DFT-r2SCAN predicts that BaGe3O9Zr (P-6c2) has an average QTAIM charge of Ba of 1.72 e, an average QTAIM charge of Zr of 2.76 e, an average QTAIM charge of Ge of 2.50 e and an average QTAIM charge of O of -1.33 e. DFT-r2SCAN predicts that IrLi6O6Tl (R-3m) has an average QTAIM charge of Li of 0.88 e, an average QTAIM charge of Tl of 0.63 e, an average QTAIM charge of Ir of 1.99 e and an average QTAIM charge of O of -1.32 e. r²SCAN+U gives FeO6P2Tl2 (C2/m) an average QTAIM charge of Tl of 0.80 e, an average QTAIM charge of Fe of 1.60 e, an average QTAIM charge of P of 3.03 e and an average QTAIM charge of O of -1.54 e. r²SCAN+U gives RaCuFeCmO5 (P4mm) an average QTAIM charge of Ra of 1.61 e, an average QTAIM charge of Cu of 1.09 e, an average QTAIM charge of Fe of 1.77 e, a mean net Bader charge per curium atom of 2.12 e and an average QTAIM charge of O of -1.32 e. DFT-r2SCAN predicts that Eu2NbO6Yb (P21/c) has an average QTAIM charge of Eu of 1.73 e, an average QTAIM charge of Yb of 1.91 e, an average QTAIM charge of Nb of 2.81 e and an average QTAIM charge of O of -1.36 e. r²SCAN+rVV10 predicts that AtBrRa (Pnma) has an average QTAIM charge of Ra of 1.56 e, an average QTAIM charge of At of -0.74 e and an average QTAIM charge of Br of -0.82 e. DFT-r2SCAN predicts that Mn3Ta2V (P63/mmc) has an average QTAIM charge of Ta of 0.57 e, an average QTAIM charge of V of 0.47 e and an average QTAIM charge of Mn of -0.53 e. r²SCAN+rVV10 predicts that C14H22CoN4O12 (P-1) has an average QTAIM charge of N of -1.32 e, an average QTAIM charge of H of 0.36 e, an average QTAIM charge of Co of 1.43 e, an average QTAIM charge of C of 0.78 e and an average QTAIM charge of O of -1.25 e. DFT-r2SCAN predicts that AsFRhSr (P4/nmm) has an average QTAIM charge of Sr of 1.60 e, an average QTAIM charge of Rh of -0.31 e, an average QTAIM charge of As of -0.42 e and an average QTAIM charge of F of -0.87 e. r²SCAN+rVV10 gives As4K6W (P63mc) an average QTAIM charge of K of 0.76 e, an average QTAIM charge of W of 0.93 e and an average QTAIM charge of As of -1.37 e. r²SCAN+U predicts that CuMg14O16Zn (Pmmm) has an average QTAIM charge of Cu of 1.16 e, an average QTAIM charge of Mg of 1.74 e, an average QTAIM charge of Zn of 1.30 e and an average QTAIM charge of O of -1.68 e. r²SCAN+U+rVV10 predicts that CH7ClCuN2O6 (Pnma) has an average QTAIM charge of Cu of 1.18 e, an average QTAIM charge of C of 1.69 e, an average QTAIM charge of O of -1.11 e, an average QTAIM charge of N of -1.15 e, an average QTAIM charge of H of 0.40 e and an average QTAIM charge of Cl of 3.31 e. r²SCAN+rVV10 gives C10H11N3O3 (P-1) an average QTAIM charge of C of 0.36 e, an average QTAIM charge of H of 0.07 e, an average QTAIM charge of O of -0.72 e and an average QTAIM charge of N of -0.75 e. DFT-r2SCAN predicts that Sc2CoAs (P21/m) has an average QTAIM charge of Sc of 1.50 e, an average QTAIM charge of Co of -1.39 e and an average QTAIM charge of As of -1.61 e. r²SCAN+rVV10 gives C8H9BrF3NO (P1) an average QTAIM charge of C of 0.48 e, an average QTAIM charge of H of 0.09 e, an average QTAIM charge of O of -1.23 e, an average QTAIM charge of N of -1.31 e, an average QTAIM charge of Br of -0.12 e and an average QTAIM charge of F of -0.67 e. DFT-r2SCAN gives Y2Ni3RhGe4 (P-4m2) an average QTAIM charge of Y of 1.75 e, an average QTAIM charge of Ni of -0.51 e, an average QTAIM charge of Rh of -0.80 e and an average QTAIM charge of Ge of -0.29 e. r²SCAN+rVV10 predicts that C15H14N2 (Fdd2) has an average QTAIM charge of C of 0.12 e, an average QTAIM charge of H of 0.06 e and an average QTAIM charge of N of -1.29 e. DFT-r2SCAN predicts that AlMoV6 (Amm2) has an average QTAIM charge of V of 0.21 e, an average QTAIM charge of Mo of -1.06 e and an average QTAIM charge of Al of -0.18 e. r²SCAN+rVV10 predicts that Rb2LiYAt6 (Fm-3m) has an average QTAIM charge of Rb of 0.87 e, an average QTAIM charge of Li of 0.90 e, an average QTAIM charge of Y of 1.89 e and an average QTAIM charge of At of -0.76 e. r²SCAN+U predicts that F6SrV2 (P-31m) has an average QTAIM charge of Sr of 1.75 e, an average QTAIM charge of V of 1.61 e and an average QTAIM charge of F of -0.83 e. r²SCAN+U predicts that BFe2O5Sc (Pbam) has an average QTAIM charge of Fe of 1.47 e, an average QTAIM charge of Sc of 2.10 e, an average QTAIM charge of B of 2.41 e and an average QTAIM charge of O of -1.49 e. DFT-r2SCAN gives Ga2YZn6 (P4/mmm) an average QTAIM charge of Y of 1.63 e, an average QTAIM charge of Zn of -0.05 e and an average QTAIM charge of Ga of -0.67 e. DFT-r2SCAN gives Fr2RbHg2F7 (I4/mmm) an average QTAIM charge of Fr of 0.93 e, an average QTAIM charge of Rb of 0.92 e, an average QTAIM charge of Hg of 1.29 e and an average QTAIM charge of F of -0.77 e. r²SCAN+U+rVV10 gives Br6CdCsV (C2) an average QTAIM charge of Cs of 0.88 e, an average QTAIM charge of Cd of 1.09 e, an average QTAIM charge of V of 1.66 e and an average QTAIM charge of Br of -0.60 e.